Computed values

Compound  Method  Remark  Result
SrMg(110) deposited on FeNi₃(100), coincidence cell 3  r2SCAN+rVV10  -  work of separation 2.47 J m-2; shortest interatomic distance across the interface 2.57 Å; work function of SrMg minus that of FeNi₃ -1.85 eV
Pd₄S(100) deposited on ZnO(112̄0)  r2SCAN+rVV10  this method failed a lab check: work of separation  work of separation 1.80 J m-2
P63/mmc Hf(0001) on F-43m SiGe(110)  r2SCAN+rVV10  this method failed a lab check: work of separation  work of separation 3.49 J m-2
NbIr(101) deposited on SnSe(100) [Pnma]  r2SCAN+rVV10  this method failed a lab check: work of separation  work of separation 1.81 J m-2
C2/m NbAs2(20-1) on C2/m TaAs2(20-1)  r2SCAN+rVV10  -  work of separation 2.74 J m-2; shortest interatomic distance across the interface 2.43 Å; work function of NbAs₂ minus that of TaAs₂ -0.0743 eV
Ti₃Al(202̄1) deposited on Hf₅Te₄(100)  r2SCAN+rVV10  -  work of separation 1.79 J m-2; shortest interatomic distance across the interface 2.61 Å; work function of Ti₃Al minus that of Hf₅Te₄ 0.808 eV
Rh(111) deposited on Nb₂C(0001)  r2SCAN+rVV10  this method failed its lab check  work of separation 6.07 J m-2; W_ad (capped at 2γ_metal) 5.34 J m-2; Young–Dupré contact angle 0 deg
MgF₂(100) deposited on BaSe(100)  r2SCAN+rVV10  -  work of separation 0.625 J m-2; shortest interatomic distance across the interface 2.53 Å; interface dipole Δ 1.55 eV
Pt(111) deposited on MgTiO₃(0001)  r2SCAN+rVV10  this method failed a lab check: work of separation  work of separation 1.23 J m-2
P42/n Nb3Si(100) on R-3m PtCoO2(0001)  r2SCAN+rVV10  -  work of separation 6.07 J m-2; shortest interatomic distance across the interface 2.28 Å; work function of Nb₃Si minus that of PtCoO₂ -0.922 eV
Ge₂Sb₂Te₅(0001) deposited on TlI(001)  r2SCAN+rVV10  -  work of separation 0.25 J m-2; shortest interatomic distance across the interface 3.59 Å
TiN(100) deposited on InSb(100)  r2SCAN+rVV10  this method failed a lab check: work of separation  work of separation 0.732 J m-2
Cu₂CdGeSe₄(001) deposited on Te(101̄0)  r2SCAN+rVV10  -  work of separation 0.348 J m-2; shortest interatomic distance across the interface 2.59 Å; interface dipole Δ 0.400 eV
Cr(110) on Ta-ended TaN(0001) (tungsten carbide structure)  r2SCAN+rVV10  -  work of separation 5.14 J m-2; W_ad (capped at 2γ_metal) 5.14 J m-2; Young–Dupré contact angle 50 deg; film–substrate separation 2.41 Å
tetragonal BaTiO₃(100) deposited on BaWO₄(001)  r2SCAN+rVV10  -  work of separation 1.10 J m-2; shortest interatomic distance across the interface 2.18 Å
RuO₂(100) deposited on Ba₂ZnN₂(001)  r2SCAN+rVV10  this method failed a lab check: work of separation  work of separation 1.26 J m-2